First-principles data

Y2RhSn (space group P21/m); MACE-MPA-0 (machine-learned potential); cell volume per atom: 25.3 A^3/atom
F6LaRb3 (space group C2/m, monoclinic); optB88-vdW; cell volume per atom: 22.9 A^3/atom